Calculated properties

self-consistent phonons (a learned potential corrected by r2SCAN+rVV10, on DFT's structure as the potential relaxed it when warm) predicts that AsTe [Fm-3m] (temperature: 300) has a minimum static SCPH frequency in the supercell at room temperature with a machine-learned potential corrected to r2SCAN of -24 1/cm, a static-limit frequency of the lowest-lying mode that doubles the unit cell, from SCPH at room temperature with a machine-learned potential corrected to the r2SCAN level of 21 1/cm, a static frequency of the lowest-lying zone-centre optic mode at room temperature by SCPH with an interatomic potential corrected to the r2SCAN level of 122 1/cm, a σ^A (300 K, SCPH, r²SCAN-corrected MLIP, incl. zero-point motion) of 0.57 and a σ^A (300 K, SCPH, r2SCAN-corrected MLIP, no zero-point motion) of 0.57.